Simulation summary

Within GGA-PBEsol, LaBiFe2O6 (No. 123) is found to have a unit cell volume of 110.3 Å³, a number of atoms in the cell of 10 and a volume per atom of 11.03 Å³.
Within SevenNet-0 (machine-learned potential), PbSrHf2O6 (P4/mmm) is found to have a cell volume V (Z = 1) of 142.7 Å³.
Within r2SCAN+rVV10, AlO(OH) (Pmn21) is found to have a unit cell volume (Z = 2) of 55.76 Å³.
Pd8Sn3 (C2/m) was studied in r²SCAN, where its volume of the unit cell equals 357.5 Å³, its number of formula units Z equals 2 and its volume per atom equals 16.25 Å³.